With the RPA on the spins' coupling (on r2SCAN+U's orbitals), we obtain for NaCu2ScF8 (I422) (remark: too small to rank the orders) a RPA energy gain of ferromagnetic over antiparallel alignment of 1 meV per magnetic atom.